First-principles data

- Zn<sub>4</sub>TeS<sub>3</sub> (space group #215): r²SCAN+rVV10 volume 21.4 A^3/atom
- Rh<sub>3</sub>BeH (space group #123): r²SCAN phonon-limited resistivity at 300 K along the most conductive direction (r2SCAN) 16.81 micro-ohm cm, maximum-to-minimum directional resistivity ratio from the r²SCAN functional 1.69, electrical resistivity due to phonon scattering at 77 K, calculated with Ziman's formula and the r2SCAN functional 2.65 micro-ohm cm, temperature coefficient of resistivity (TCR) due to electron-phonon scattering at 300 K, calculated with r2SCAN 0.391 % per K, τ<sub>Drude</sub> (300 K, r2SCAN) 6.6 fs, r2SCAN plasma frequency 6.19 eV
- KFe<sub>2</sub>S<sub>2</sub> (space group #139): r²SCAN+rVV10 volume 18.9 A^3/atom
- LuCuSe2 (space group P3m1): r²SCAN+rVV10 theoretical density 7.48 g/cm3, formation energy with respect to competing phases 14 meV/atom, cohesive energy 4.87 eV/atom [lab value: LuCuSe2 (trigonal, P-3): density 7.35 g/cm³ (X-ray)]